Simulation summary

* Ga2TeS4 (I4/m): r2SCAN+rVV10 (remark: without LO-TO splitting) highest phonon wavenumber at q = 0 (without LO–TO splitting) 407 1/cm